Simulation summary

crystal; symmetry; functional; remark; magnetic moment [μB per formula unit]
Co5Fe; P4/mmm; DFT (r2SCAN); -; 12.37
KCu2Mg2V3O12; C2/c; r2SCAN+U; -; 0.00
Rb2OsCl4Br2; I4/mmm; DFT (r2SCAN); another spin order may be lower; 2.00
SrFeGe; Cmcm; DFT-PBE; -; 0.00